{"formula": "Mn2Pd8Te", "sg": "Immm", "xc": "r²SCAN", "energy above the hull (EAH) [meV/atom]": 72, "atomisation energy per atom [eV/atom]": 4.08, "DOS at the Fermi level [per eV per atom]": 0.36, "unenhanced Sommerfeld coefficient γ [mJ/(mol K²)]": 9.3, "density [g/cm³]": 10.13, "energy of formation including the spin-orbit interaction [eV/atom]": -0.293}
{"formula": "Ga2HfSc", "sg": "Amm2", "xc": "r²SCAN", "energy above the hull (EAH) [meV/atom]": 24, "atomisation energy per atom [eV/atom]": 4.64, "DOS at the Fermi level [per eV per atom]": 0.61, "unenhanced Sommerfeld coefficient γ [mJ/(mol K²)]": 5.72, "density [g/cm³]": 7.89, "energy of formation including the spin-orbit interaction [eV/atom]": -0.619}
{"formula": "Pd2ZrLaGe2", "sg": "P-3m1", "xc": "PBEsol+DMFT", "Sommerfeld coefficient γ [mJ/(mol K²)]": 7.164}
{"formula": "Al4Pd2IrSr", "sg": "R-3m", "xc": "r²SCAN", "energy above the hull (EAH) [meV/atom]": 77, "atomisation energy per atom [eV/atom]": 4.69, "DOS at the Fermi level [per eV per atom]": 0.46, "unenhanced Sommerfeld coefficient γ [mJ/(mol K²)]": 8.64, "density [g/cm³]": 6.65, "energy of formation including the spin-orbit interaction [eV/atom]": -0.742}
{"formula": "Hf4NiP", "sg": "P4/mcc", "xc": "PBEsol+DMFT", "Sommerfeld coefficient γ [mJ/(mol K²)]": 11.652}
{"formula": "CuCo5Ti2", "sg": "I4/mmm", "xc": "PBEsol+DMFT", "Sommerfeld coefficient γ [mJ/(mol K²)]": 55.168}
{"formula": "GaInMgTe4", "sg": "I-4", "xc": "r²SCAN+rVV10", "constant-volume heat capacity at 50 K [J/(mol K)]": 78.4, "constant-volume heat capacity at 100 K [J/(mol K)]": 128.1, "constant-volume heat capacity at 200 K [J/(mol K)]": 159.6, "constant-volume heat capacity at 298 K [J/(mol K)]": 167.3, "constant-volume heat capacity at 600 K [J/(mol K)]": 172.9, "constant-volume heat capacity at 1000 K [J/(mol K)]": 173.6}
{"formula": "ZnNi5Ti4", "sg": "P4/mmm", "xc": "r²SCAN", "energy above the hull (EAH) [meV/atom]": 70, "atomisation energy per atom [eV/atom]": 4.69, "DOS at the Fermi level [per eV per atom]": 1.08, "unenhanced Sommerfeld coefficient γ [mJ/(mol K²)]": 25.5, "density [g/cm³]": 7.03}